Calculated properties

Compound, Space group, Case, Functional, Remark, Result
Mg4RhAu2, No. 166, -, DFT-r2SCAN, -, unscreened Drude plasma energy 5.35 eV; lowest unscreened intraband plasma energy over electric-field directions 4.64 eV; position of the lowest plasmon resonance 8.90 eV; −Re(ε)/Im(ε) at a wavelength of 633 nm 0.49; percentage of solar radiation absorbed by an opaque slab 33 %; luminous transmittance T_lum for a 10 nm thin film 26 %
HfLi4Zn, No. 216, -, DFT-r2SCAN, -, heat of formation 0.26 eV atom⁻¹
LiCuO2, No. 12, -, r2SCAN+U, -, four-phonon scattering fraction for heat-carrying modes at room temperature from the Boltzmann transport equation with r2SCAN+U 15.1 %
CeAcUS6, P-31c, -, r2SCAN+rVV10, -, Ac-site V_zz 6.82 ×10²¹ V/m²; quadrupole asymmetry parameter for actinium 0.00; S-site V_zz 0.29 ×10²¹ V/m²; quadrupole asymmetry parameter for sulfur 0.57; S quadrupolar coupling constant C_Q (absolute value) 0.493 MHz; maximum sulfur nuclear quadrupole resonance (NQR) frequency 0.259 MHz
Y2CuAl3, No. 8, "(010) face, 11.1-Å-thick slab", DFT-PBEsol, -, E_surf 1.47 J/m²
Rh2MnPb, Fm-3m, -, DFT-r2SCAN, -, "Drude plasma energy ħΩ_p 4.64 eV; v_F,rms 6.39 ×10⁵ m/s; λ × ρ_0 15.8 ×10⁻¹⁶ Ω m²; spin polarization P of the electric current 80 %"
fcc Al(100)/hexagonal AcCl3(10-11) interface, -, -, r2SCAN+rVV10 with HSE06 band edges, this method failed a lab check: a barrier's change between two metals on one substrate, electron barrier height 2.00 eV; hole barrier height 4.27 eV
TaFeCo4, No. 123, -, DFT-r2SCAN, -, cell volume per atom 12.4 Å3/atom
Ca4CdCu3O8, No. 139, -, DFT-PBEsol, -, heat of formation -1.83 eV atom⁻¹
PbSnTe2, No. 160, "Te self-interstitial, at the chemical potential limit most favorable to the defect", r2SCAN+rVV10 with HSE06 band edges, further charges may be stable, formation energy E_f of the defect with charge 0 for a Fermi level at the top of the valence band 0.90 eV; formation energy E_f of the defect with charge -2 for a Fermi level at the top of the valence band 2.06 eV
MgTaCo2, No. 225, -, DFT-r2SCAN, -, L* 78; CIELAB a* 0.00; b* value -3; chroma C* 3
BaB2Se4, Cccm, Ba vacancy, DFT-HSE06, further charges may be stable, (0/-2) charge transition level above the VBM 0.75 eV; (0/-2) charge transition level below the CBM 1.79 eV
Ni3Cu, No. 123, "(110) face, 7.0-Å-thick slab", r2SCAN+rVV10, -, E_surf 2.71 J/m²
ErCu4Au, No. 216, 197Au nuclear gamma resonance (NGR) spectrum, DFT-r2SCAN, -, Au Mössbauer ΔE_Q 0.00 mm/s
PbFeBrCl4, P-1, -, r2SCAN+U+rVV10, -, ΔE to next VB (same spin) 0.00 eV
tetragonal ZrH2, -, -, DFT-r2SCAN, -, "Drude plasma energy ħΩ_p 3.79 eV; v_F,rms 5.35 ×10⁵ m/s; λ × ρ_0 19.3 ×10⁻¹⁶ Ω m²; lowest Drude plasma frequency 3.76 eV; plasma frequency along the direction where it is highest 3.85 eV; electrical resistivity times electron mean free path (ρ·λ) for transport along the best axis 18.4 ×10⁻¹⁶ Ω m²"
Fe6Be6Al, No. 166, -, DFT-r2SCAN, -, total magnetic moment per atom 1.14 μB per atom
monoclinic ZrO2, P21/c, Ca on Zr's site next to Ta on Zr's site, DFT-HSE06, the host may rearrange around Ca_Zr(0), binding energy E_b for neutral pair from neutral constituents (positive if bound) 3.26 eV
CdInPuBr6, No. 163, -, r2SCAN+rVV10, -, cell volume per atom 35.0 Å3/atom
Ca4MnO5, C2/m, -, DFT-HSE06, -, calculated E_gap 4.38 eV
Ba2Cu2HfSe5, No. 12, -, r2SCAN with spin–orbit coupling, "The undoped crystal's own electrons and holes change the coefficient by 10 μV/K or more up to 10¹⁸ per cm³ at 300 K, up to 10¹⁹ at 600 K and up to 10²⁰ at 900 K, and the second set's often at heavier doping and lower temperature too. Those values, of which some even have their sign reversed, hang on the gap, and on giving electrons and holes the same relaxation time. r2SCAN usually makes a gap too narrow. HSE06 gives these bands a gap of 0.67 eV", Seebeck coefficient S of the undoped material at room temperature along the principal axis of lowest conductivity 246 μV/K; Seebeck coefficient S of the undoped material at 600 K along the principal axis of lowest conductivity 188 μV/K; Seebeck coefficient S of the undoped material at 900 K along the principal axis of lowest conductivity 163 μV/K
ScZr2Zn, No. 99, -, DFT-r2SCAN, -, Fermi-level DOS projected onto Sc 3d orbitals (per eV per Sc atom) 0.99; Fermi-level DOS projected onto Zr 4d orbitals (per eV per Zr atom) 0.95; Fermi-level DOS projected onto Zn 3d orbitals (per eV per Zn atom) 0.016
In2Ga3Al3As8, P3m1, -0.8% biaxial strain in the (10-10) plane, DFT-PBEsol, -, cell volume per atom 23.9 Å3/atom
BaPt2P3, No. 14, -, r2SCAN with spin–orbit coupling, "The undoped crystal's own electrons and holes change the coefficient by 10 μV/K or more up to 10¹⁸ per cm³ at 300 K, up to 10²⁰ at 600 K and up to 10²⁰ at 900 K, and the second set's often at heavier doping and lower temperature too. Those values hang on the gap, and on giving electrons and holes the same relaxation time. r2SCAN usually makes a gap too narrow. HSE06 gives these bands a gap of 0.46 eV", S_undoped(300 K) 61 μV/K; S_undoped(600 K) 33 μV/K; S_undoped(900 K) 11 μV/K